Task: estimate the r²SCAN result for Y₄AgAu₂ in R3̄m, no. 166.
Answer: ω_p 2.75 eV, v_F,rms 2.99 ×10⁵ m/s, resistivity–mean free path product (ρλ) 20.7 ×10⁻¹⁶ Ω m², plasma frequency along the direction where it is lowest 2.32 eV, maximum Drude plasma frequency 2.95 eV and product of resistivity and electron mean free path along the most favourable axis 18.4 ×10⁻¹⁶ Ω m²

Task: estimate the r2SCAN+rVV10 result for Ba₄SbS₂ in Cmcm, no. 63.
Answer: ω_p 0.35 eV, v_F,rms 1.64 ×10⁵ m/s, resistivity–mean free path product (ρλ) 805 ×10⁻¹⁶ Ω m², plasma frequency along the direction where it is lowest 0.31 eV, maximum Drude plasma frequency 0.42 eV and product of resistivity and electron mean free path along the most favourable axis 688 ×10⁻¹⁶ Ω m²

Task: estimate the r²SCAN result for Sr₂PtAl in Amm2, no. 38.
Answer: ω_p 3.66 eV, v_F,rms 4.93 ×10⁵ m/s, resistivity–mean free path product (ρλ) 20.1 ×10⁻¹⁶ Ω m², plasma frequency along the direction where it is lowest 2.16 eV, maximum Drude plasma frequency 4.74 eV and product of resistivity and electron mean free path along the most favourable axis 13.4 ×10⁻¹⁶ Ω m²

Q: What does r²SCAN give for Ti₄PtN₂ in Cmcm, no. 63?
A: The ω_p is 3.55 eV, the v_F,rms is 3.31 ×10⁵ m/s, the resistivity–mean free path product (ρλ) is 13.5 ×10⁻¹⁶ Ω m², the plasma frequency along the direction where it is lowest is 2.32 eV, the maximum Drude plasma frequency is 4.68 eV and the product of resistivity and electron mean free path along the most favourable axis is 8.34 ×10⁻¹⁶ Ω m².